NaAcS2 in R-3m was studied in r2SCAN+rVV10, where its magnetic moment per formula unit equals 0.00 μB.
PbFCl-type EuBrF in P4/nmm was studied in r²SCAN (remark: the magnetic order is undecided), where its magnetic moment per formula unit equals 7.00 μB.